DFT results

r²SCAN+rVV10 run on CeYSe3 in #63 finished: energy separation between the spin-up and spin-down valence band maxima = 0.51 eV, spin splitting between the conduction band edges = 0.11 eV
r²SCAN+U run on Sr4Fe3IrO12 in #83 finished: energy separation between the spin-up and spin-down valence band maxima = 0.22 eV, spin splitting between the conduction band edges = 0.14 eV
r²SCAN+U+rVV10 run on RbScVCl6 in #163 finished: energy separation between the spin-up and spin-down valence band maxima = 2.40 eV, spin splitting between the conduction band edges = 0.00 eV
r²SCAN+U run on CsMgTiF6 in #74 finished: energy separation between the spin-up and spin-down valence band maxima = 3.87 eV, spin splitting between the conduction band edges = 0.63 eV
r2SCAN meta-GGA run on PdPtF6 in #148 finished: energy separation between the spin-up and spin-down valence band maxima = 0.22 eV, spin splitting between the conduction band edges = 0.90 eV
r²SCAN+rVV10 run on Rb3UNp2Se6 in C2/m finished: energy separation between the spin-up and spin-down valence band maxima = 2.23 eV, spin splitting between the conduction band edges = 0.49 eV
r2SCAN meta-GGA run on scheelite-type NaGdW2O8 in #82 finished: energy separation between the spin-up and spin-down valence band maxima = 0.03 eV, spin splitting between the conduction band edges = 0.06 eV
r²SCAN+U+rVV10 run on KMnCrCl6 in #163 finished: energy separation between the spin-up and spin-down valence band maxima = 1.05 eV, spin splitting between the conduction band edges = 1.27 eV
r²SCAN+U run on ZnCrP2O7 in P-1 finished: energy separation between the spin-up and spin-down valence band maxima = 2.34 eV, spin splitting between the conduction band edges = 0.57 eV
r²SCAN+U run on Fr3UCl6 in P21/c finished: energy separation between the spin-up and spin-down valence band maxima = 3.35 eV, spin splitting between the conduction band edges = 0.05 eV
r²SCAN+rVV10 run on Er6IrI10 in #2 finished: energy separation between the spin-up and spin-down valence band maxima = 0.09 eV, spin splitting between the conduction band edges = 0.76 eV
r²SCAN+U run on EuNpO3 in Pnma finished: energy separation between the spin-up and spin-down valence band maxima = 3.54 eV, spin splitting between the conduction band edges = 0.94 eV
r²SCAN+U run on Gd3Fe5O12 in #230 finished: energy separation between the spin-up and spin-down valence band maxima = 0.03 eV, spin splitting between the conduction band edges = 0.71 eV
r²SCAN+rVV10 run on Mn3Si2Te6 in #163 finished: energy separation between the spin-up and spin-down valence band maxima = 0.18 eV, spin splitting between the conduction band edges = 0.65 eV
r²SCAN+U run on spinel MnFe2O4 finished: energy separation between the spin-up and spin-down valence band maxima = 0.78 eV, spin splitting between the conduction band edges = 2.33 eV
r²SCAN+U+rVV10 run on K3WBr2Cl6 in C2/m finished: energy separation between the spin-up and spin-down valence band maxima = 0.01 eV, spin splitting between the conduction band edges = 0.56 eV
r2SCAN meta-GGA run on Ce3ONSe2 in #12 finished: energy separation between the spin-up and spin-down valence band maxima = 2.05 eV, spin splitting between the conduction band edges = 0.10 eV
r²SCAN+U run on LiCeIn2Cl6 in #12 finished: energy separation between the spin-up and spin-down valence band maxima = 0.92 eV, spin splitting between the conduction band edges = 0.38 eV
r²SCAN+rVV10 run on RbUH2Br8 in #2 finished: energy separation between the spin-up and spin-down valence band maxima = 0.42 eV, spin splitting between the conduction band edges = 0.39 eV
r²SCAN+rVV10 run on LiPtH2F8 in #2 finished: energy separation between the spin-up and spin-down valence band maxima = 0.16 eV, spin splitting between the conduction band edges = 2.62 eV
r²SCAN+U run on Ce3O4Br in Cmcm finished: energy separation between the spin-up and spin-down valence band maxima = 3.01 eV, spin splitting between the conduction band edges = 0.28 eV
r²SCAN+U run on SrAg2NiF6 in #14 finished: energy separation between the spin-up and spin-down valence band maxima = 0.01 eV, spin splitting between the conduction band edges = 0.03 eV
r2SCAN meta-GGA run on Eu2Si5N8 in #31 finished: energy separation between the spin-up and spin-down valence band maxima = 2.56 eV, spin splitting between the conduction band edges = 0.73 eV
r²SCAN+U run on SrCoNpO5 in #15 finished: energy separation between the spin-up and spin-down valence band maxima = 0.34 eV, spin splitting between the conduction band edges = 0.44 eV